Computed values

crystal & space group & theory & result \\
\hline
Rh3Te8 & R-3 & PBEsol + spin-orbit coupling & superconducting gap Δ 0.033 meV; London penetration depth λ$_L$ 94 nm; coherence length in the superconducting state 1800 nm; γ (with electron-phonon mass enhancement) 13 mJ/(K² mol of formula units); DOS at E$_F$ summed over both spin channels 0.35 per eV per atom; intraband plasma frequency Ω$_p$ 2.5 eV \\
Y3Ru & Pnma & DFT-r2SCAN & superconducting gap Δ 0.016 meV; London penetration depth λ$_L$ 130 nm; coherence length in the superconducting state 2300 nm; γ (with electron-phonon mass enhancement) 7.9 mJ/(K² mol of formula units); DOS at E$_F$ summed over both spin channels 0.61 per eV per atom; intraband plasma frequency Ω$_p$ 1.8 eV \\
rhombohedral SnP$_3$ (tin triphosphide) & R$\bar{3}$m, #166 & PBEsol + spin-orbit coupling & superconducting gap Δ 0.095 meV; London penetration depth λ$_L$ 68 nm; coherence length in the superconducting state 910 nm; γ (with electron-phonon mass enhancement) 3.6 mJ/(K² mol of formula units); DOS at E$_F$ summed over both spin channels 0.26 per eV per atom; intraband plasma frequency Ω$_p$ 3.5 eV \\
Ca2Pt3CuSi4 & P-4m2 & PBEsol + spin-orbit coupling & superconducting gap Δ 0.15 meV; relative width of the superconducting gap distribution 45 %; London penetration depth λ$_L$ 54 nm; coherence length in the superconducting state 540 nm; γ (with electron-phonon mass enhancement) 14 mJ/(K² mol of formula units); DOS at E$_F$ summed over both spin channels 0.38 per eV per atom \\
Zr3As & P42/n & DFT-PBEsol & superconducting gap Δ 0.14 meV; relative width of the superconducting gap distribution 31 %; London penetration depth λ$_L$ 150 nm; coherence length in the superconducting state 150 nm; γ (with electron-phonon mass enhancement) 13 mJ/(K² mol of formula units); DOS at E$_F$ summed over both spin channels 0.91 per eV per atom \\
monoclinic Ga$_2$Ru$_2$La$_2$C & C2/m, #12 & DFT-r2SCAN & superconducting gap Δ 0.083 meV; London penetration depth λ$_L$ 80 nm; coherence length in the superconducting state 690 nm; γ (with electron-phonon mass enhancement) 10 mJ/(K² mol of formula units); DOS at E$_F$ summed over both spin channels 0.43 per eV per atom; intraband plasma frequency Ω$_p$ 3.0 eV \\
cubic GaPdLi$_2$ & F$\bar{4}$3m, #216 & DFT-r2SCAN & superconducting gap Δ 0.070 meV; London penetration depth λ$_L$ 31 nm; coherence length in the superconducting state 2000 nm; γ (with electron-phonon mass enhancement) 4.6 mJ/(K² mol of formula units); DOS at E$_F$ summed over both spin channels 0.34 per eV per atom; intraband plasma frequency Ω$_p$ 7.6 eV \\
hexagonal Pd$_5$Sr & P6/mmm, #191 & DFT-r2SCAN & superconducting gap Δ 0.017 meV; London penetration depth λ$_L$ 50 nm; coherence length in the superconducting state 3800 nm; γ (with electron-phonon mass enhancement) 17 mJ/(K² mol of formula units); DOS at E$_F$ summed over both spin channels 0.87 per eV per atom; intraband plasma frequency Ω$_p$ 4.7 eV \\
hexagonal Zn$_2$CuMg$_3$Y$_3$ & P$\bar{6}$2m, #189 & DFT-r2SCAN & superconducting gap Δ 0.089 meV; London penetration depth λ$_L$ 65 nm; coherence length in the superconducting state 620 nm; γ (with electron-phonon mass enhancement) 24 mJ/(K² mol of formula units); DOS at E$_F$ summed over both spin channels 0.78 per eV per atom; intraband plasma frequency Ω$_p$ 3.7 eV \\
trigonal Zn$_2$PtSc$_3$ & P$\bar{3}$m1, #164 & PBEsol + spin-orbit coupling & superconducting gap Δ 0.19 meV; relative width of the superconducting gap distribution 41 %; London penetration depth λ$_L$ 68 nm; coherence length in the superconducting state 240 nm; γ (with electron-phonon mass enhancement) 17 mJ/(K² mol of formula units); DOS at E$_F$ summed over both spin channels 0.77 per eV per atom \\
ScGeSe & P4/nmm & DFT-r2SCAN & superconducting gap Δ 0.33 meV; relative width of the superconducting gap distribution 110 %; London penetration depth λ$_L$ 46 nm; coherence length in the superconducting state 330 nm; γ (with electron-phonon mass enhancement) 3.5 mJ/(K² mol of formula units); DOS at E$_F$ summed over both spin channels 0.32 per eV per atom \\
Ta2GaC MAX phase & P63/mmc & PBEsol + spin-orbit coupling & superconducting gap Δ 0.070 meV; London penetration depth λ$_L$ 49 nm; coherence length in the superconducting state 1100 nm; γ (with electron-phonon mass enhancement) 5.6 mJ/(K² mol of formula units); DOS at E$_F$ summed over both spin channels 0.42 per eV per atom; intraband plasma frequency Ω$_p$ 4.8 eV \\
YNiIn & P-62m & DFT-r2SCAN & superconducting gap Δ 0.32 meV; relative width of the superconducting gap distribution 48 %; London penetration depth λ$_L$ 66 nm; coherence length in the superconducting state 140 nm; γ (with electron-phonon mass enhancement) 11 mJ/(K² mol of formula units); DOS at E$_F$ summed over both spin channels 0.94 per eV per atom \\
Heusler Pd$_2$MgSb & - & PBEsol + spin-orbit coupling & superconducting gap Δ 0.29 meV; relative width of the superconducting gap distribution 74 %; London penetration depth λ$_L$ 46 nm; coherence length in the superconducting state 340 nm; γ (with electron-phonon mass enhancement) 5.2 mJ/(K² mol of formula units); DOS at E$_F$ summed over both spin channels 0.33 per eV per atom \\
orthorhombic NiTiAs & Pnma, #62 & DFT-r2SCAN & superconducting gap Δ 0.062 meV; London penetration depth λ$_L$ 110 nm; coherence length in the superconducting state 460 nm; γ (with electron-phonon mass enhancement) 6.5 mJ/(K² mol of formula units); DOS at E$_F$ summed over both spin channels 0.65 per eV per atom; intraband plasma frequency Ω$_p$ 2.1 eV \\
tetragonal Zn$_3$Pt & I4/mmm, #139 & DFT-r2SCAN & superconducting gap Δ 0.015 meV; London penetration depth λ$_L$ 34 nm; coherence length in the superconducting state 11000 nm; γ (with electron-phonon mass enhancement) 2.8 mJ/(K² mol of formula units); DOS at E$_F$ summed over both spin channels 0.21 per eV per atom; intraband plasma frequency Ω$_p$ 6.8 eV \\